Crystal	Space group	Method	n_∞	ε_∞	Refractive index at 589 nm	Long-wavelength refractive-index anisotropy	Birefringence at 589 nm	Abbe number (ν_d)
SrSb2O4	C2/m	r2SCAN+rVV10 shifted to the HSE06 gap	2.01	4.04	2.08	0.125	0.147	21
Li2B3O4F3	#19	r2SCAN shifted to the HSE06 gap	1.42	2.02	1.43	0.045	0.047	110